Computed values

With PBEsol, we obtain for Ga<sub>5</sub>N<sub>3</sub>As<sub>2</sub> (space group No. 160) (biaxially strained by +2% in the (10-10) plane, cell otherwise fixed) a min. optical phonon freq. at Γ (imag. as negative) of 47.04 1/cm.
Calculations on CaAgTl (space group P-6m2) with r2SCAN yield a visible light transmittance of a 10 nm film of 33 %, a bandwidth of hyperbolic dispersion of 0.06 eV and a mean imaginary part of the interband dielectric function from 800 to 2500 nm of 17.
Calculations on the (001) Ag<sub>3</sub>Sn surface (space group No. 139) (outermost layer half a layer of AgSn, subsurface 2 Ag) with r2SCAN yield a specific surface energy of 0.9 J/m².
With r2SCAN, we obtain for SiO<sub>2</sub> (space group No. 180) a Bader partial charge averaged over Si sites of 3.37 e and a Bader partial charge averaged over O sites of -1.69 e.